Simulation summary

| Compound | Space group | Functional | Result | experiment |
|---|---|---|---|---|
| high-pressure clinoenstatite (MgSiO3) | C2/c | r²SCAN | electron-phonon contribution to the band gap temperature coefficient at 300 K (fixed lattice) -0.75 meV/K; band gap ZPR at fixed lattice parameters -739 meV; explicit electron-phonon contribution to the Eg shift at 300 K (zero-point plus thermal) -843 meV | - |
| wurtzite BeO | P63mc | r²SCAN | slope of Eg(T) at T = 300 K -0.58 meV/K; zero-point renormalization of the band gap -934 meV; band-gap renormalisation ΔEg at T = 300 K -1001 meV; Eg(300 K) − Eg(0 K) -67 meV; orientationally averaged clamped-ion permittivity 2.90 | electronic permittivity = 2.95 (square of refractive index) |
| Cu2BeSnS4 | I-42m | r²SCAN | slope of Eg(T) at 300 K from lattice expansion alone -0.04 meV/K; zero-point lattice expansion (ZPLE) contribution to the band gap ZPR -17 meV; lattice-expansion term of the band-gap renormalisation at 300 K -21 meV | - |
| tetragonal barium molybdate(VI) | - | r²SCAN | slope of Eg(T) at 300 K from lattice expansion alone 0.01 meV/K; zero-point lattice expansion (ZPLE) contribution to the band gap ZPR -1 meV; lattice-expansion term of the band-gap renormalisation at 300 K 2 meV | - |
| Cu2MgSiS4 | Pmn21 | r²SCAN | slope of Eg(T) at T = 300 K -0.51 meV/K; zero-point renormalization of the band gap -154 meV; band-gap renormalisation ΔEg at T = 300 K -240 meV; Eg(300 K) − Eg(0 K) -86 meV; orientationally averaged clamped-ion permittivity 6.00 | - |
| Al11O15N | P1 | r²SCAN | slope of Eg(T) at T = 300 K -0.83 meV/K; zero-point renormalization of the band gap -940 meV; band-gap renormalisation ΔEg at T = 300 K -1046 meV; Eg(300 K) − Eg(0 K) -106 meV; orientationally averaged clamped-ion permittivity 3.10 | - |
| corundum-type In2O3 | R-3c | r²SCAN | electron-phonon contribution to the band gap temperature coefficient at 300 K (fixed lattice) -0.50 meV/K; band gap ZPR at fixed lattice parameters -319 meV; explicit electron-phonon contribution to the Eg shift at 300 K (zero-point plus thermal) -402 meV | - |
| rutile MgF2 | P42/mnm | r²SCAN | slope of Eg(T) at T = 300 K -1.26 meV/K; zero-point renormalization of the band gap -893 meV; band-gap renormalisation ΔEg at T = 300 K -1071 meV; Eg(300 K) − Eg(0 K) -178 meV; orientationally averaged clamped-ion permittivity 2.00 | electronic permittivity = 1.91 (rutile) |
| wurtzstannite Cu2HgGeS4 | - | r²SCAN | electron-phonon contribution to the band gap temperature coefficient at 300 K (fixed lattice) -0.02 meV/K; band gap ZPR at fixed lattice parameters -40 meV; explicit electron-phonon contribution to the Eg shift at 300 K (zero-point plus thermal) -34 meV | - |
| MgCd3Te4 | I-42m | r²SCAN | slope of Eg(T) at 300 K from lattice expansion alone -0.06 meV/K; zero-point lattice expansion (ZPLE) contribution to the band gap ZPR -13 meV; lattice-expansion term of the band-gap renormalisation at 300 K -21 meV | - |